Compound	Symmetry	Method	Remark	Result
GdBi17As6Te17S	P1	r2SCAN+rVV10	-	unit-cell volume (42 atoms) 1400 Å³
PbSrHf2O6	P4mm	DFT-r2SCAN	-	volume of the unit cell (10 atoms) 141.3 Å³
ScZr2Rh4Zn	R-3m	DFT-r2SCAN	-	cell volume (hexagonal axes, 24 atoms) 390.5 Å³
TiSiO4	Cmmm	DFT-r2SCAN	-	conventional cell volume (12 atoms) 109.1 Å³; volume per atom 9.090 Å³
HfTiNb4Ga6	C2/m	DFT-HSE06	-	unit cell volume 395.1 Å³; number of formula units Z 2; volume per atom 16.46 Å³
CaPbGeO4	Pnma	DFT-PBEsol	-	unit cell volume 443.0 Å³; number of formula units Z 4
NbW3SeS3Te4	Pm	optB88-vdW	-	cell volume V (12 atoms) 282.7 Å³
LuSi2NbO8	I-4m2	DFT (LDA)	-	cell volume 254.0 Å³; number of atoms in the cell 24; volume per atom 10.58 Å³
CoMo	R-3m	EAM (force field)	not the ground state	volume of the unit cell (hexagonal axes, 6 atoms) 84.19 Å³; volume per atom 14.03 Å³
Ca8Pa7TeF48	Fm-3m	DFT-PBEsol	-	volume of the unit cell 5542 Å³; number of atoms in the cell 256; volume per atom 21.65 Å³
Th3ZrS4	Cmmm	DFT-r2SCAN	-	unit cell volume (16 atoms) 352.3 Å³
TaTiSi	I4/mmm	OFR2	-	cell volume 184.7 Å³; number of formula units Z 4
Li6SrCa6	Immm	DFT-r2SCAN	-	volume of the conventional unit cell (Z = 2) 893.6 Å³; volume per atom 34.37 Å³
MnGa2Ge	P42/mnm	DFT-r2SCAN	-	unit-cell volume 260.2 Å³; number of formula units Z 4; volume per atom 16.26 Å³
B1 MgSe	-	MACE-MPA-0 (machine-learned potential)	-	unit cell volume (Z = 4) 166.4 Å³; volume per atom 20.80 Å³
chalcopyrite AgGaS2	-	PBE0	-	cell volume 347.0 Å³; number of atoms in the cell 16
GaBN2	P3m1	DFT-r2SCAN	-	conventional cell volume 35.32 Å³; number of formula units Z 1; volume per atom 8.829 Å³
Ba2ScHfSe6	Fm-3m	r2SCAN+rVV10	-	unit-cell volume (Z = 4) 1126 Å³
TaTiGe2Si2	F222	DFT-PBE	-	unit-cell volume (Z = 4) 368.1 Å³
NiNb3Se6	P6322	DFT-PBE	-	unit cell volume (20 atoms) 397.2 Å³
CsLa5H5S4	R3m	DFT-r2SCAN	-	cell volume V (hexagonal axes) 978.8 Å³; number of atoms in the cell 45
Mo9PtNiCu	P4mm	MACE-MPA-0 (machine-learned potential)	-	volume of the unit cell (Z = 1) 179.1 Å³
La6ZnGaIn4	I4/mmm	DFT-r2SCAN	-	unit cell volume (Z = 2) 708.5 Å³; volume per atom 29.52 Å³
MnSn2Br6	C2/m	r2SCAN+rVV10	-	unit cell volume 530.6 Å³; number of formula units Z 2